DFT results

Q: What does SOGGA give for Ga3Al2P4Bi (space group R3m)?
A: The cell volume V (hexagonal axes) is 657.3 Å³, the number of formula units Z is 3 and the volume per atom is 21.91 Å³.

Q: What does HSE06 give for monoclinic ordered In0.2Al0.8N (space group P21)?
A: The cell volume V (20 atoms) is 224.6 Å³.

Task: estimate the r²SCAN result for orthorhombic IrCu5Ga2 (space group Pbam).
Answer: cell volume V (Z = 2) 200.5 Å³ and volume per atom 12.53 Å³

Task: estimate the HSE06 result for tetragonal ordered InSb0.5As0.5 (space group P4/mmm).
Answer: cell volume V (4 atoms) 102.3 Å³

Q: What does MACE-MPA-0 (machine-learned potential) give for cubic LiAg2 (space group Fd-3m)?
A: The cell volume V is 487.3 Å³ and the number of atoms in the cell is 24.

Q: What does HSE06 give for tetragonal Fe4Al3 (space group I4/mmm)?
A: The cell volume V (14 atoms) is 186.8 Å³.

Q: What does GGA-PBEsol give for monoclinic Ti3PtSi4 (space group Pm)?
A: The cell volume V is 115.8 Å³ and the number of formula units Z is 1.

Q: What does GGA-PBEsol give for Sr2FeCoO6 (space group P4/mmm)?
A: The cell volume V (Z = 1) is 108.4 Å³ and the volume per atom is 10.84 Å³.

Q: What does HSE06 give for monoclinic Ca2Cd3ZnO6 (space group C2)?
A: The cell volume V is 465.9 Å³ and the number of atoms in the cell is 24.

Q: What does r²SCAN give for orthorhombic NaWO3 (space group Pnma)?
A: The cell volume V is 229.2 Å³ and the number of formula units Z is 4.

Q: What does r²SCAN give for LuCu4Sc3O4Se4 (space group P4mm)?
A: The cell volume V (16 atoms) is 240.6 Å³ and the volume per atom is 15.04 Å³.

Q: What does GGA-PBEsol give for CdZrNi2In (space group Cmmm)?
A: The cell volume V is 332.2 Å³ and the number of atoms in the cell is 20.

Q: What does r2SCAN+U give for monoclinic Ca2AlMoO6 (space group P21/c)?
A: The cell volume V (20 atoms) is 218.2 Å³ and the volume per atom is 10.91 Å³.

Task: estimate the GGA-PBE result for tetragonal LaInAs (space group I41md).
Answer: cell volume V (12 atoms) 339.0 Å³

Task: estimate the GGA-PBE result for rhombohedral nickel difluoride (space group R-3m).
Answer: cell volume V (hexagonal axes, Z = 3) 124.6 Å³ and volume per atom 13.85 Å³

Q: What does r2SCAN+rVV10 give for Li5BaAu (space group P4/mmm)?
A: The cell volume V is 164.2 Å³ and the number of formula units Z is 1.